niobium arsenide (103)/BaAgP(11-20) interface by r2SCAN+rVV10 → shortest interatomic distance across the interface 2.34 Å, interfacial dipole shift 1.97 eV
niobium(100)/copper selenophosphate (110) interface by r2SCAN+rVV10 → shortest interatomic distance across the interface 2.45 Å, interfacial dipole shift -1.10 eV
Ti2AlN(0001)/rubidium trisulfide (010) interface by r2SCAN+rVV10 → shortest interatomic distance across the interface 2.38 Å, interfacial dipole shift 1.37 eV
silica(110) [I-42d]/strontium orthotitanate (110) interface by r2SCAN+rVV10 → shortest interatomic distance across the interface 1.62 Å
R32 Ni3Se2(01-12) on P21/c SrBiO3(010) by r2SCAN+rVV10 → shortest interatomic distance across the interface 1.82 Å, interfacial dipole shift 0.190 eV
Hf3Te2(001)/Ca4P2O(001) interface by r2SCAN+rVV10 → shortest interatomic distance across the interface 3.20 Å, interfacial dipole shift 0.54 eV
disilicon dinitride oxide (100)/ScAl3N4(010) [wurtzite (11-20)] interface by r2SCAN+rVV10 → shortest interatomic distance across the interface 1.72 Å
gallium(001)/gallium phosphide (110) interface, fit 2 by r2SCAN+rVV10 → shortest interatomic distance across the interface 2.35 Å, interfacial dipole shift -0.843 eV